DFT results

r2SCAN+D3(BJ) run on TiClI2 (space group Ama2), neutral Ti vacancy, 32-atom cell finished: average outward displacement of the defect's nearest neighbors = 0.397 Å, max. displacement of host atoms = 0.418 Å
r2SCAN+rVV10 run on Li2HgGeSe4 (space group I-42m), at 300 K finished: lattice thermal conductivity κL of an individual 100 nm crystallite along the a axis = 1.4 W/m·K, b-axis lattice thermal conductivity of a single 100 nm grain = 1.4 W/m·K, lattice thermal conductivity κL of an individual 100 nm crystallite along the c axis = 0.83 W/m·K
r2SCAN run on Nb4As3 (space group No. 63) finished: partial DOS of Nb 4d states at EF per eV and Nb atom = 0.77, partial DOS of As 4s states at EF per eV and As atom = 0.012, partial DOS of As 4p states at EF per eV and As atom = 0.090
r2SCAN run on Ag2Al2TeS3 (space group C2), at 300 K finished: a-axis lattice thermal conductivity = 0.80 W/m·K, LTC along the b-axis = 0.73 W/m·K, LTC along the c-axis = 0.81 W/m·K
r2SCAN+U run on NiCoGeO4 (space group No. 74) finished: bulk elastic modulus = 202 GPa
r2SCAN+rVV10 run on Cd(SH)2 (space group No. 2) finished: n(Cd 4d) per atom summed over filled states = 10, normalized first moment of the occupied Cd 4d projected density of states about the VBM = -7.43 eV, n(H 1s) per atom summed over filled states = 0.5, normalized first moment of the occupied H 1s projected density of states about the VBM = -4.62 eV, n(S 3p) per atom summed over filled states = 4.8, normalized first moment of the occupied S 3p projected density of states about the VBM = -2.27 eV
r2SCAN+rVV10 run on C18H14N4O3 (space group P-1) finished: E_above_hull = 328 meV per atom, energy of cohesion = 5.14 eV per atom, volumetric mass density = 1.47 g/cm3
r2SCAN+U run on Ag2FeF5 (space group Immm) finished: mean-field estimate of the ordering temperature = 199 K, Weiss temperature = -205 K, width of the magnon spectrum = 20 meV, spin-wave velocity along the fastest direction = 12 km/s
r2SCAN + spin-orbit coupling run on ordered MnFeNiGa0.5Al0.5 (space group No. 115) finished: κ (magnetic hardness) = 0.38, theoretical (BH)_max = 98 kJ/m³, total spin magnetisation (μ₀M_spin) = 0.77 T
MACE-MPA-0 (machine-learned potential) run on 6R-TaSe2, Te_Se (site 1 of 4), 1 in every 16 substituted (remark: doubtful: it includes the strain energy of another functional's geometry) finished: energy of substitution = 0.8 eV
HSE06 + spin-orbit coupling run on Bi2ZnPdO6 (space group R3) finished: undoped thermopower at 900 K with ∇T along a = -858 uV/K, Sc (undoped, 900 K) = -500 uV/K
LDA run on Cl (space group No. 14), under 1.5 GPa pressure finished: wavenumber of the lowest-lying optical phonon at the Brillouin zone centre (negative if imaginary) = 70.38 cm^-1
optB86b-vdW run on CaPtIn2 (space group Cmcm) finished: V/N = 23 Å3/atom
PBEsol run on Pt3Cu4 (space group No. 160) finished: volumetric mass density = 15.11 g/cm3, average nearest-neighbor distance = 2.571 Å, cell parameter a = 2.677 Å, lattice parameter c = 44.59 Å, avg. NN distance at the Pt site (12 neighbors) = 2.695 Å
r2SCAN run on Nb2O3 (space group No. 15) finished: volumetric mass density = 6.87 g/cm3, formation energy with respect to competing phases = 39 meV per atom, energy of cohesion = 6.82 eV per atom, density of states at the Fermi level = 0.22 per eV per atom
mBEEF run on Al4SnSiTe2 (space group I-4), on the lattice of Al4SnSiSe2 finished: directional harmonic mean hole mass ⟨1/mh*⟩⁻¹ = 0.273 m_e